DFT results

PBEsol + SOC gives hexagonal Zr5SiSb3 (P63/mcm) an electrical resistivity along the a axis at room temperature of 73 μΩ·cm and a ρc(300 K) of 40 μΩ·cm.